Simulation summary

| Compound | Method | Remark | Result |
|---|---|---|---|
| cubic LaRu2(100)/tetragonal BaO2(001) contact | r2SCAN+rVV10 with HSE06 band edges | this method failed a lab check: a barrier's change between two metals on one substrate | electron barrier 1.18 eV; hole barrier 2.68 eV |
| amorphous TixHf1−xO2 (x = 0.7)/4H-SiC heterojunction | r2SCAN with hybrid band edges | a learned potential made the glass; this method failed a lab check: barrier for electrons | electron barrier -0.222 eV |
| orthorhombic FeB(110)/rhombohedral RbYS2(10-14) contact | r2SCAN+rVV10 with HSE06 band edges | this method failed a lab check: a barrier's change between two metals on one substrate | electron barrier 1.29 eV; hole barrier 1.93 eV |
| tetragonal CuAl2(211)/tetragonal InGaSb2(100) [zincblende (110)] contact | r2SCAN+rVV10 with HSE06 band edges | this method failed a lab check: a barrier's change between two metals on one substrate | electron barrier -0.04 eV; hole barrier 0.16 eV |